Crystal  Space group  Method  Degree of transport spin polarisation [%]
NiCrTeO6  P-31c  r2SCAN+U  100
Ba3CrS5  P63/mcm  r2SCAN  -3
Rb6Mn2CrCl12  I4/mmm  r2SCAN+U+rVV10  100
Hg2UF6  P-31m  r2SCAN+rVV10  -7
Ce2AgO2S2  P-3m1  r2SCAN  100
Rb2CuMnI6  Cm  r2SCAN+U+rVV10  100
MgPuS2  P-3m1  r2SCAN  90